Simulation summary

With PBEsol, we obtain for MoVP2 (space group P63/mmc, #194) a C33 of 450.5 GPa, a C44 of 220.1 GPa, a ν_VRH of 0.223, a v_L (polycrystal) of 7.946 km s⁻¹, a transverse elastic wave velocity in the polycrystal of 4.745 km s⁻¹ and a Debye temperature from elastic wave velocities of 656.5 K.
With r2SCAN, we obtain for VAlCs2Te4 (space group C2, #5) (remark: doubtful) a hole effective mass (harmonic mean over directions) of 2.079 mₑ.
Calculations on Na2Mg3F8 (space group C2/m) with HSE06 yield a calculated VBM–CBM gap of 9.01 eV.
Calculations on ordered PtHg0.2Zn0.8 (space group Cmcm, #63) with r2SCAN yield a theoretical density of 15.92 g/cm3, an energy above the lowest-energy combination of other phases of 24 meV per atom, a cohesive energy of 3.96 eV per atom and an electronic density of states at the Fermi level N(E_F) of 0.22 per eV per atom.
With r2SCAN, we obtain for rammelsbergite (NiAs2) an EPC constant λ of 0.23, a relative contribution of the three lowest phonon branches to λ of 31 %, a superconducting critical temperature T_c of 0.00 K, an anisotropic T_c of 0.00 K, a phonon-enhanced Sommerfeld coefficient of 3.7 mJ/(K² mol of formula units) and a N(E_F) for both spins of 0.43 per eV per atom.
Calculations on LaCa3P2N (space group Immm, #71) with r²SCAN + spin-orbit coupling (remark: The undoped crystal's own electrons and holes change the coefficient by 10 μV/K or more up to 10¹⁸ per cm³ at 900 K, and the second set's often at heavier doping and lower temperature too. Those values hang on the gap, and on giving electrons and holes the same relaxation time. r2SCAN usually makes a gap too narrow. HSE06 gives these bands a gap of 1.41 eV) yield a relaxation-time-normalized electrical conductivity of the undoped crystal parallel to the a axis at 600 K of 0.0015 ×10¹⁸ per Ω m s, a relaxation-time-normalized electrical conductivity of the undoped crystal parallel to the a axis at 900 K of 0.045 ×10¹⁸ per Ω m s, an intrinsic σ/τ along b at 600 K of 0.0017 ×10¹⁸ per Ω m s, an intrinsic σ/τ along b at 900 K of 0.058 ×10¹⁸ per Ω m s, a ratio of c-axis electrical conductivity to relaxation time at 600 K without doping of 0.00035 ×10¹⁸ per Ω m s and a ratio of c-axis electrical conductivity to relaxation time at 900 K without doping of 0.011 ×10¹⁸ per Ω m s.
Calculations on p-type transport in Pt2PdSrO6 (space group Cmmm, #65) with r²SCAN + spin-orbit coupling (remark: The undoped crystal's own electrons and holes change the coefficient by 10 μV/K or more up to 10¹⁸ per cm³ at 300 K, up to 10²⁰ at 600 K and up to 10²⁰ at 900 K, and the second set's often at heavier doping and lower temperature too. Those values hang on the gap, and on giving electrons and holes the same relaxation time. r2SCAN usually makes a gap too narrow. HSE06 gives these bands a gap of 1.67 eV) yield a peak τ-scaled power factor σS²/τ at 300 K of 22 ×10¹⁰ W/(m K² s), a peak τ-scaled power factor σS²/τ at 600 K of 41 ×10¹⁰ W/(m K² s) and a peak τ-scaled power factor σS²/τ at 900 K of 49 ×10¹⁰ W/(m K² s).
With r2SCAN, we obtain for CoY5Se4 (space group I4/m, #87) a ρλ product along the least favorable axis of 464 ×10⁻¹⁶ Ω m².
With r²SCAN+rVV10 with HSE06 band edges, we obtain for Br_i in trigonal Bi2Cs3Br9 an unpaired-spin count for q = +1 of 0.00, an unpaired-spin count for q = 0 of 1 and an unpaired-spin count for q = -1 of 0.00.
With r²SCAN+rVV10, we obtain for C9H14Br5Cu2N (space group P-1, #2) a B/G of 2.48, a longitudinal acoustic velocity of 2.68 km s⁻¹, a transverse sound velocity of 1.37 km s⁻¹, a Debye-averaged speed of sound of 1.54 km s⁻¹, a θ_D of 195 K and a minimum lattice thermal conductivity of 0.55 W m⁻¹ K⁻¹.
Calculations on SnPr2S5 (space group Pbam, #55) (at 600 K) with r2SCAN yield a wavenumber below which modes carry 50% of the heat in a polycrystal with 100 nm grains of 70 cm-1 and a wavenumber below which modes carry 90% of the heat in a polycrystal with 100 nm grains of 168 cm-1.
With r2SCAN, we obtain for RhPd6Cu (space group P4/mmm) a local magnetic moment on Rh of 1.25 μB.
Calculations on NbK6P4 (space group P63mc, #186) with r²SCAN+rVV10 yield a zz component of the Nb electric-field-gradient tensor in its principal axis system of 1.07 ×10²¹ V/m², a η_Q(Nb) of 0.00, a magnitude of C_Q(Nb) of 8.26 MHz and a max. NQR freq. (Nb) of 1.38 MHz.
Calculations on Zr2Al3 (space group Cmcm) with PBEsol yield a bulk modulus K of 113 GPa.
Calculations on Mn3KRb2Br9 (space group R-3m, #166) with r²SCAN+U+rVV10 yield an electron effective mass for density of states calculations of 1.3 mₑ, a CB effective density of states at 300 K of 3.7e+19 per cm³, an energy distance to the next-lowest conduction band with the same spin orientation of 0.04 eV, a hole effective mass m_p* of 3.6 mₑ, a hole density-of-states effective mass of 8.1 mₑ and a hole effective density of states (Nv) at 300 K of 5.8e+20 per cm³.
Calculations on GeSi6C (space group Amm2, #38) with LDA yield a DOS within ~0.2 eV of E_F of 0.125 states/eV per atom.